r²SCAN gives TaIr on AlGaN2(0001) an interfacial energy σ of 1.72 J m-2.
r²SCAN predicts that GaN(000-1) covered by Cr3Ga has an interfacial energy σ of 2.41 J m-2.
r²SCAN gives InAlP2(001) covered by NiGa an interfacial energy σ of 0.70 J m-2.
r²SCAN gives β-Ga2O3(010) covered by Mg5Ga2 an interfacial energy σ of -0.91 J m-2.
r²SCAN predicts that Ca2N on 6H-SiC(0001) has an interfacial energy σ of 1.56 J m-2.
r²SCAN gives ZrGa2 on O-terminated diamond(001) an interfacial energy σ of -3.43 J m-2.
r²SCAN predicts that Hf2Si on Si(001), with segregated Ge has an interfacial energy σ of 1.16 J m-2.
r²SCAN predicts that NbPd3 on 3C-SiC(110) has an interfacial energy σ of 1.40 J m-2.
r²SCAN gives Y5Si3 on Si(001), with segregated Zr an interfacial energy σ of 0.15 J m-2.
r²SCAN predicts that BP(110) covered by Zr3Au has an interfacial energy σ of 0.35 J m-2.
r²SCAN predicts that 3C-SiC(001) covered by ZrSi has an interfacial energy σ of 2.31 J m-2.
r²SCAN gives Mo2N on CdSe(0001) an interfacial energy σ of 1.16 J m-2.